Ba3GaO (barium gallium oxide) in Pm-3m
functional: DFT-r2SCAN
elongation of the Wulff polyhedron: 1
flatness of the minimum-surface-energy crystal shape: 1
⟨γ⟩_Wulff: 0.436 J/m2
formation energy of a 5 nm nanoparticle: -1.184 eV per atom
sphericity of the equilibrium crystal shape: 0.97

ZnMoN2 (zinc molybdenum nitride) in P63mc
functional: DFT-r2SCAN
elongation of the Wulff polyhedron: 1
flatness of the minimum-surface-energy crystal shape: 1.04
sphericity of the equilibrium crystal shape: 0.97

Fe11Co5 in P4/mmm
functional: DFT-r2SCAN
elongation of the Wulff polyhedron: 1
flatness of the minimum-surface-energy crystal shape: 1
largest {hkl} Wulff area fraction: 27 %
⟨γ⟩_Wulff: 2.77 J/m2
formation energy of a 5 nm nanoparticle: 0.091 eV per atom
sphericity of the equilibrium crystal shape: 0.97

Ti3MoB4 (titanium molybdenum boride) in Pm
functional: DFT-r2SCAN
elongation of the Wulff polyhedron: 1.03
flatness of the minimum-surface-energy crystal shape: 1.015
⟨γ⟩_Wulff: 3.28 J/m2
formation energy of a 5 nm nanoparticle: -0.615 eV per atom
sphericity of the equilibrium crystal shape: 0.95